K2Mn3V2O9 [P-3m1] by r2SCAN+U → unit cell volume (16 atoms) 235.2 Å³
BaPt3B2 [P6/mmm] by DFT-PBEsol → unit cell volume 88.60 Å³, number of atoms in the cell 6